We ran r²SCAN on orthorhombic Rh13Fe3 (Amm2) and found that its conventional cell volume (32 atoms) is 433.0 Å³.